Simulation summary

r²SCAN predicts that Rb4AgPu3O12 (Im-3m) has an electron effective mass of 4.70 electron masses.
r²SCAN gives Nd3CuGeS7 (P63) (at 600 K) a frequency below which heat is carried (50%) of 39 cm-1 and a frequency below which heat is carried (90%) of 75 cm-1.
GGA-PBEsol predicts that ZrIn26 (I4/mmm) has a formation energy of 0.00 eV per atom.
r²SCAN+rVV10 predicts that Ca3Te2Se (Immm) (at 300 K) has a lattice thermal conductivity within one 100 nm grain (a) of 3.8 W/(m K), a lattice thermal conductivity within one 100 nm grain (b) of 4.8 W/(m K) and a lattice thermal conductivity within one 100 nm grain (c) of 3.2 W/(m K).
r²SCAN+U gives CaV4O10 (Pmm2) a highest phonon frequency of 1100 cm-1, a highest longitudinal phonon frequency at gamma of 1090 cm-1, a mean phonon frequency of 407 cm-1, a Debye temperature of the mean phonon frequency of 780 K, a widest phonon gap of 46 cm-1 and a zero point energy of 75.6 meV/atom.
r²SCAN+rVV10 predicts that In4AsSe3 (I4/mmm) has an absorption of a small sphere in water (400 to 700 nm) of 12 μm²/μm³ and an absorption of a small sphere in water (700 to 1350 nm) of 16 μm²/μm³.
r²SCAN predicts that V5SiB2 (I4/mcm) has a mean interband ε2 from 800 to 2500 nm of 42.
HSE06 + spin-orbit coupling predicts that Ca2Sb2O2Se3 (C2/m) has a undoped Seebeck coefficient (best conducting, 900 K) of -28 μV/K, a undoped Seebeck coefficient (second, 600 K) of -23 μV/K and a undoped Seebeck coefficient (second, 900 K) of -3 μV/K.